At the r2SCAN level, L12 TiPd3 [Pm-3m] shows an electronic density of states at the Fermi level N(E_F) of 0.30 per eV per atom.
According to r2SCAN, Nb14MoRh [P4/mmm] has an electronic density of states at the Fermi level N(E_F) of 0.97 per eV per atom.
According to r2SCAN, Y2CuAu3Si4 [P-4m2] has an electronic density of states at the Fermi level N(E_F) of 0.25 per eV per atom.
At the r2SCAN level, SrIr2As2 [I4/mmm] shows an electronic density of states at the Fermi level N(E_F) of 0.41 per eV per atom.
According to r2SCAN, TiNb5 [C2/m] has an electronic density of states at the Fermi level N(E_F) of 1.56 per eV per atom.
At the r2SCAN level, Sr4ZnSi3 [Pmm2] shows an electronic density of states at the Fermi level N(E_F) of 0.34 per eV per atom.
According to r2SCAN, ZrNbGeC [P-3m1] has an electronic density of states at the Fermi level N(E_F) of 0.36 per eV per atom.
At the r2SCAN level, Fe5Pt6Ge [Immm] shows an electronic density of states at the Fermi level N(E_F) of 0.56 per eV per atom.
At the r2SCAN level, YPdCu4 [P-6m2] shows an electronic density of states at the Fermi level N(E_F) of 0.53 per eV per atom.
According to r2SCAN, Ti2CrPt2CuAl2 [P-4m2] has an electronic density of states at the Fermi level N(E_F) of 0.35 per eV per atom.
At the r2SCAN+rVV10 level, Ba3Pd4Bi2 [C2/m] shows an electronic density of states at the Fermi level N(E_F) of 0.21 per eV per atom.
At the r2SCAN level, TbMn2 [Cmcm] shows an electronic density of states at the Fermi level N(E_F) of 0.82 per eV per atom.
At the r2SCAN level, YMg2Zn2 [I4/mmm] shows an electronic density of states at the Fermi level N(E_F) of 0.54 per eV per atom.
According to r2SCAN, Pt2GaSn [Pnma] has an electronic density of states at the Fermi level N(E_F) of 0.35 per eV per atom.
At the r2SCAN level, Ti4VPd [C2/m] shows an electronic density of states at the Fermi level N(E_F) of 0.64 per eV per atom.
According to r2SCAN, Fe3CuSb8 [P2/m] has an electronic density of states at the Fermi level N(E_F) of 0.35 per eV per atom.